DFT results

r²SCAN run on CaCo2B2N (I4/mmm) finished: energy above the convex hull = 74 meV/atom, energy of cohesion = 5.40 eV atom⁻¹, Fermi-level density of states = 0.38 per eV per atom, unenhanced Sommerfeld coefficient γ = 5.40 mJ/(mol K²), density = 5.17 g cm⁻³
r²SCAN run on BaCuMg2Se4 (Cmcm) finished: energy above the convex hull = 100 meV/atom, energy of cohesion = 3.72 eV atom⁻¹, Fermi-level density of states = 0.50 per eV per atom, unenhanced Sommerfeld coefficient γ = 9.44 mJ/(mol K²), density = 4.96 g cm⁻³
r2SCAN+U run on CoPuO4 (Cmmm) finished: energy above the convex hull = 72 meV/atom, Fermi-level density of states = 0.20 per eV per atom, unenhanced Sommerfeld coefficient γ = 2.82 mJ/(mol K²), density = 8.37 g cm⁻³, formation energy per atom including spin-orbit coupling = -2.352 eV atom⁻¹
r²SCAN run on PtCu4Au2 (I4/mmm) finished: energy above the convex hull = 91 meV/atom, energy of cohesion = 4.04 eV atom⁻¹, Fermi-level density of states = 0.31 per eV per atom, unenhanced Sommerfeld coefficient γ = 5.11 mJ/(mol K²), density = 13.17 g cm⁻³, formation energy per atom including spin-orbit coupling = -0.025 eV atom⁻¹
r²SCAN run on BaAgIn4 (Cmcm) finished: energy above the convex hull = 56 meV/atom, energy of cohesion = 2.79 eV atom⁻¹, Fermi-level density of states = 0.32 per eV per atom, unenhanced Sommerfeld coefficient γ = 4.50 mJ/(mol K²), density = 7.16 g cm⁻³
r2SCAN+rVV10 run on rock-salt yttrium monotelluride (YTe) (Fm-3m) finished: energy above the convex hull = 35 meV/atom, energy of cohesion = 4.97 eV atom⁻¹, Fermi-level density of states = 0.56 per eV per atom, unenhanced Sommerfeld coefficient γ = 2.64 mJ/(mol K²), density = 6.22 g cm⁻³, formation energy per atom including spin-orbit coupling = -1.534 eV atom⁻¹
r²SCAN run on SrIrZn3 (C2/m) finished: energy above the convex hull = 25 meV/atom, energy of cohesion = 3.02 eV atom⁻¹, Fermi-level density of states = 0.49 per eV per atom, unenhanced Sommerfeld coefficient γ = 5.75 mJ/(mol K²), density = 8.05 g cm⁻³, formation energy per atom including spin-orbit coupling = -0.349 eV atom⁻¹
r²SCAN run on Mg4Ag4Ga3 (C2/m) finished: energy above the convex hull = 33 meV/atom, energy of cohesion = 2.57 eV atom⁻¹, Fermi-level density of states = 0.25 per eV per atom, unenhanced Sommerfeld coefficient γ = 6.6 mJ/(mol K²), density = 6.22 g cm⁻³
r²SCAN run on Mg8AgZn2 (C2/m) finished: energy above the convex hull = 34 meV/atom, energy of cohesion = 1.83 eV atom⁻¹, Fermi-level density of states = 0.30 per eV per atom, unenhanced Sommerfeld coefficient γ = 7.8 mJ/(mol K²), density = 3.28 g cm⁻³
r²SCAN run on Dy5Pd2In4 (Pbam) finished: energy above the convex hull = 0.0 meV/atom, Fermi-level density of states = 0.60 per eV per atom, unenhanced Sommerfeld coefficient γ = 15.5 mJ/(mol K²), density = 9.31 g cm⁻³
r²SCAN run on Ag12Sb4S13 (I-43m) finished: energy above the convex hull = 36 meV/atom, energy of cohesion = 3.04 eV atom⁻¹, Fermi-level density of states = 0.85 per eV per atom, unenhanced Sommerfeld coefficient γ = 58.0 mJ/(mol K²), density = 5.23 g cm⁻³, formation energy per atom including spin-orbit coupling = -0.171 eV atom⁻¹
r²SCAN run on Cu2SnGeAs4 (I-4) finished: energy above the convex hull = 40 meV/atom, energy of cohesion = 3.33 eV atom⁻¹, Fermi-level density of states = 0.53 per eV per atom, unenhanced Sommerfeld coefficient γ = 10.00 mJ/(mol K²), density = 5.70 g cm⁻³, formation energy per atom including spin-orbit coupling = -0.024 eV atom⁻¹
r²SCAN run on samarium dihydride (SmH2) (Fm-3m) finished: energy above the convex hull = 0.0 meV/atom, Fermi-level density of states = 0.23 per eV per atom, unenhanced Sommerfeld coefficient γ = 1.65 mJ/(mol K²), density = 6.53 g cm⁻³; vs experiment: density = 6.52 g/cm³
r²SCAN run on CoNi2Pd3 (Pmmn) finished: energy above the convex hull = 91 meV/atom, energy of cohesion = 4.32 eV atom⁻¹, Fermi-level density of states = 0.68 per eV per atom, unenhanced Sommerfeld coefficient γ = 9.60 mJ/(mol K²), density = 10.41 g cm⁻³
r²SCAN run on NaMg4Pd5 (P4/mmm) finished: energy above the convex hull = 19 meV/atom, energy of cohesion = 3.44 eV atom⁻¹, Fermi-level density of states = 0.26 per eV per atom, unenhanced Sommerfeld coefficient γ = 6.1 mJ/(mol K²), density = 6.66 g cm⁻³
r²SCAN run on Y4Rh2Au (R-3m) finished: energy above the convex hull = 64 meV/atom, energy of cohesion = 5.15 eV atom⁻¹, Fermi-level density of states = 0.57 per eV per atom, unenhanced Sommerfeld coefficient γ = 9.38 mJ/(mol K²), density = 7.69 g cm⁻³, formation energy per atom including spin-orbit coupling = -0.765 eV atom⁻¹
r²SCAN run on Mo2PtC (P-3m1) finished: energy above the convex hull = 109 meV/atom, energy of cohesion = 6.28 eV atom⁻¹, Fermi-level density of states = 0.71 per eV per atom, unenhanced Sommerfeld coefficient γ = 6.72 mJ/(mol K²), density = 12.79 g cm⁻³, formation energy per atom including spin-orbit coupling = -0.141 eV atom⁻¹
r²SCAN run on HfMnGe (P-62m) finished: energy above the convex hull = 0.0 meV/atom, energy of cohesion = 5.12 eV atom⁻¹, Fermi-level density of states = 0.39 per eV per atom, unenhanced Sommerfeld coefficient γ = 2.76 mJ/(mol K²), density = 10.23 g cm⁻³, formation energy per atom including spin-orbit coupling = -0.632 eV atom⁻¹
r²SCAN run on Ca3Pd3Ga2 (Cmcm) finished: energy above the convex hull = 46 meV/atom, energy of cohesion = 3.78 eV atom⁻¹, Fermi-level density of states = 0.51 per eV per atom, unenhanced Sommerfeld coefficient γ = 9.68 mJ/(mol K²), density = 5.63 g cm⁻³
r²SCAN run on Sc3Co2Sn3 (Cmcm) finished: energy above the convex hull = 64 meV/atom, energy of cohesion = 4.38 eV atom⁻¹, Fermi-level density of states = 0.43 per eV per atom, unenhanced Sommerfeld coefficient γ = 8.08 mJ/(mol K²), density = 6.49 g cm⁻³, formation energy per atom including spin-orbit coupling = -0.467 eV atom⁻¹
r²SCAN run on ScTi2Ga4 (I4/mmm) finished: energy above the convex hull = 0.0 meV/atom, energy of cohesion = 4.11 eV atom⁻¹, Fermi-level density of states = 0.49 per eV per atom, unenhanced Sommerfeld coefficient γ = 8.12 mJ/(mol K²), density = 5.92 g cm⁻³
r²SCAN run on Th2PaS3 (P-3m1) finished: energy above the convex hull = 6 meV/atom, energy of cohesion = 6.45 eV atom⁻¹, Fermi-level density of states = 0.93 per eV per atom, unenhanced Sommerfeld coefficient γ = 13.20 mJ/(mol K²), density = 9.70 g cm⁻³, formation energy per atom including spin-orbit coupling = -1.932 eV atom⁻¹
r²SCAN run on Ca2Pd3AgAl4 (P-4m2) finished: energy above the convex hull = 76 meV/atom, energy of cohesion = 4.03 eV atom⁻¹, Fermi-level density of states = 0.48 per eV per atom, unenhanced Sommerfeld coefficient γ = 11.2 mJ/(mol K²), density = 5.29 g cm⁻³
r²SCAN run on Ca2Rh4InGe3 (P-4m2) finished: energy above the convex hull = 52 meV/atom, energy of cohesion = 4.74 eV atom⁻¹, Fermi-level density of states = 0.42 per eV per atom, unenhanced Sommerfeld coefficient γ = 9.9 mJ/(mol K²), density = 7.38 g cm⁻³
r²SCAN run on UAuSi (P-6m2) finished: energy above the convex hull = 0.0 meV/atom, energy of cohesion = 5.01 eV atom⁻¹, Fermi-level density of states = 0.75 per eV per atom, unenhanced Sommerfeld coefficient γ = 5.28 mJ/(mol K²), density = 12.04 g cm⁻³, formation energy per atom including spin-orbit coupling = -0.524 eV atom⁻¹
r²SCAN run on MnCoIrGa (F-43m) finished: energy above the convex hull = 0.0 meV/atom, energy of cohesion = 4.89 eV atom⁻¹, Fermi-level density of states = 0.29 per eV per atom, unenhanced Sommerfeld coefficient γ = 2.72 mJ/(mol K²), density = 11.88 g cm⁻³, formation energy per atom including spin-orbit coupling = -0.398 eV atom⁻¹
r²SCAN run on Ti12TaSn3 (Pmmm) finished: energy above the convex hull = 24 meV/atom, energy of cohesion = 4.86 eV atom⁻¹, Fermi-level density of states = 0.98 per eV per atom, unenhanced Sommerfeld coefficient γ = 36.8 mJ/(mol K²), density = 6.42 g cm⁻³, formation energy per atom including spin-orbit coupling = -0.236 eV atom⁻¹
r²SCAN run on Hf4FeSi (P4/mcc) finished: energy above the convex hull = 84 meV/atom, energy of cohesion = 6.17 eV atom⁻¹, Fermi-level density of states = 0.56 per eV per atom, unenhanced Sommerfeld coefficient γ = 7.86 mJ/(mol K²), density = 11.97 g cm⁻³, formation energy per atom including spin-orbit coupling = -0.379 eV atom⁻¹
r²SCAN run on Ce2TaWN6 (P2_1/c) finished: energy above the convex hull = 12 meV/atom, energy of cohesion = 6.63 eV atom⁻¹, Fermi-level density of states = 0.37 per eV per atom, unenhanced Sommerfeld coefficient γ = 8.8 mJ/(mol K²), density = 9.76 g cm⁻³, formation energy per atom including spin-orbit coupling = -1.369 eV atom⁻¹
r²SCAN run on Sc2Rh5SnSi2 (P4/mbm) finished: energy above the convex hull = 21 meV/atom, energy of cohesion = 5.78 eV atom⁻¹, Fermi-level density of states = 0.40 per eV per atom, unenhanced Sommerfeld coefficient γ = 9.4 mJ/(mol K²), density = 8.31 g cm⁻³, formation energy per atom including spin-orbit coupling = -0.988 eV atom⁻¹
r²SCAN run on delta-titanium hydride (TiH2) (Fm-3m) finished: energy above the convex hull = 0.0 meV/atom, energy of cohesion = 3.66 eV atom⁻¹, Fermi-level density of states = 0.50 per eV per atom, unenhanced Sommerfeld coefficient γ = 3.54 mJ/(mol K²), density = 3.88 g cm⁻³; vs experiment: density = 3.75 g/cm³ (fcc); TiH2 (phase not stated): cohesive energy = 3.59 eV per atom, Sommerfeld coefficient = 4.5 mJ/(mol K²)
r²SCAN run on VNi5Zn4 (P4/mmm) finished: energy above the convex hull = 10 meV/atom, energy of cohesion = 3.62 eV atom⁻¹, Fermi-level density of states = 0.49 per eV per atom, unenhanced Sommerfeld coefficient γ = 11.5 mJ/(mol K²), density = 8.69 g cm⁻³